KFeAlF6 (C2/c) was studied in r2SCAN+U, where its conventional cell volume equals 534.6 Å³ and its number of formula units Z equals 4.